First-principles data

Q: What does r²SCAN give for Mg<sub>7</sub>Ba<sub>2</sub> in R-3m, rhombohedral?
A: The nearest-neighbour Mg–Mg distance is 3.11 Å and the shortest Ba–Mg bond length is 3.73 Å.

Q: What does r²SCAN+rVV10 give for cubic CaF<sub>2</sub>(111) with a rhombohedral MoS<sub>2</sub>(0001) overlayer?
A: The work of separation (WoS) is 0.244 J/m^2, the shortest nearest-neighbor distance across the interface is 3.05 Å and the dipole-induced potential shift at the interface is 0.0887 eV.